Computed values

DFT-r2SCAN gives the (100) A15 Nb3Ga surface (top layer Nb, then Nb2Ga) a work function φ of 3.68 eV.
optB88-vdW gives the (10-10) surface of Ti3Ir2Ge3 (P-62m) (12.2 Å film) a work function φ of 4.87 eV.
DFT-r2SCAN gives the (001) In3GaN4 surface (Cm) (top layer a half-occupied layer of In, then In and N) a work function φ of 4.56 eV.
DFT-r2SCAN predicts that the (331) cubic Laves phase YCo2 surface has a work function φ of 3.17 eV.
DFT-r2SCAN predicts that the (010) Sr3In4Al2 surface (C2/m) (4.9 Å thick layer) has a work function φ of 2.84 eV.
DFT-r2SCAN gives the (100) ScZn12 surface (I4/mmm) (top layer Zn, then Zn and 4 Zn) a work function φ of 4.31 eV.
DFT-r2SCAN gives the (131) Sc6SiS5 surface (C2/m) a work function φ of 2.98 eV.
DFT-PBEsol predicts that the (110) surface of PtPdTe4 (C2/m) (4.0 Å film) has a work function φ of 4.47 eV.
DFT-r2SCAN gives the (100) BaCuN surface (C2/c) (top layer a half-occupied layer of Cu, then Ba) a work function φ of 2.71 eV.
DFT-r2SCAN predicts that the (100) spinel CoRh2S4 surface (top layer Co, then 2 S) has a work function φ of 5.24 eV.
r²SCAN+rVV10 predicts that the (001) surface of V6O11 (P-1) has a work function φ of 4.76 eV.
DFT-PBEsol gives the (0001) TiNb2C2 surface (R-3m) a work function φ of 4.68 eV.
DFT-r2SCAN predicts that the (100) MnAl5 surface (C2/m) has a work function φ of 4.10 eV.
r²SCAN+rVV10 predicts that the (10-11) α-elemental mercury surface has a work function φ of 4.25 eV. In the lab, Hg (solid, R-3m) shows a work function of 4.43 eV (polycrystal, 173 K).
DFT-r2SCAN predicts that the (10-10) surface of ErZnAl (P63/mmc) (ending in ZnAl over 2 Er) has a work function φ of 4.74 eV.
DFT-r2SCAN predicts that the (10-11) surface of LiYGa4 (P-6m2) (ending in half a plane of Li over Ga) has a work function φ of 3.78 eV.
DFT-r2SCAN gives the (112) YAuAl3 surface (I4mm) (top layer Al, then YAl2) a work function φ of 4.17 eV.
DFT-r2SCAN predicts that the (10-12) alpha-titanium silicocarbide surface (top layer a half-occupied layer of Si2C2, then Ti) has a work function φ of 4.57 eV. In experiments on Ti3SiC2 (P63/mmc), the work function is 5.07 eV.
DFT-r2SCAN gives the (110) surface of Co5Ni4 (I4/mmm) a work function φ of 4.59 eV.
DFT-r2SCAN predicts that the (100) InAlSe2 surface (I4/mcm) has a work function φ of 5.20 eV.
DFT-r2SCAN predicts that the (100) Sr2Pt3ZnGe4 surface (P-4m2) (top layer SrPt2Ge2, then SrPtZnGe2) has a work function φ of 3.91 eV.
DFT-r2SCAN gives the (100) La2Mg4IrPd surface (Amm2) (top layer a half-occupied layer of Mg, then Mg and LaIr) a work function φ of 3.27 eV.
r²SCAN+rVV10 predicts that the (103) surface of Sr2Sb (I4/mmm) (ending in Sr over Sr and Sb) has a work function φ of 2.79 eV.
DFT-r2SCAN gives the (10-10) hexagonal-diamond germanium surface (top layer Ge, then Ge) a work function φ of 4.58 eV. In experiments on Ge (Fd-3m), the work function is 4.83 eV (contact potential difference).
DFT-r2SCAN gives the (100) nickel monophosphide surface (Cmc21) (top layer NiP, then Ni) a work function φ of 5.18 eV.
WC gives a (110) film of PdCu4Zn5 (thickness: approx. 8 Å) a work function φ of 4.53 eV.
r²SCAN+SOC gives the (110) Y3Au2Ga surface (P4/mmm) (5.0 Å thick layer) a work function φ of 3.40 eV.
DFT-r2SCAN gives the (110) Tb4PtGa12 surface (Im-3m) (top layer a half-occupied layer of Ga, then Tb2PtGa2) a work function φ of 3.99 eV.
TM gives a Bi atom occupying a Nb lattice site (site 3 of 3) in a sheet of Nb3ReSe8 (on 1 of 9 sublattice sites) (remark: doubtful) a work function φ of 5.33 eV.
DFT-r2SCAN predicts that the (111) Gd2RhIr surface (Fm-3m) has a work function φ of 3.20 eV.
DFT-r2SCAN gives the (111) CaIr2B2 surface (Fddd) (top layer Ca, then B) a work function φ of 3.47 eV.
DFT-r2SCAN predicts that the (100) surface of La2RhCuZn4 (Amm2) (ending in half a plane of Zn over Zn and LaRh) has a work function φ of 3.88 eV.